Computed values

DFT (r2SCAN) gives ZrNb3C4 in No. 166 a unit cell volume (hexagonal axes) of 279.8 Å³, a number of formula units Z of 3 and a volume per atom of 11.66 Å³.
DFT (r2SCAN) gives Y3GaN in No. 221 a unit cell volume of 106.3 Å³ and a number of formula units Z of 1.
GFN1-xTB (tight binding) predicts that tungsten triselenide in No. 130 (remark: doubtful: it relaxed to a cell whose proportions differ from the given one's by over 8%) has a unit-cell volume of 414.4 Å³ and a number of atoms in the cell of 16.
DFT (r2SCAN) predicts that Cd2Hg2ZnS5 in Cm has a unit cell volume of 486.5 Å³ and a number of atoms in the cell of 20.